## NaCuTe [P4/nmm, #129]
HSE06 hybrid DFT results
formation enthalpy: -0.66 eV per atom

## Na2Sc2TiSe6 [C2/m, #12]
r2SCAN meta-GGA results
formation enthalpy: -1.67 eV per atom

## La10Ga5Cl4 [I4/mcm, #140]
r²SCAN+rVV10 results
formation enthalpy: -1.26 eV per atom

## Na2UNbO6 [P4mm, #99]
r²SCAN+U results
formation enthalpy: -2.92 eV per atom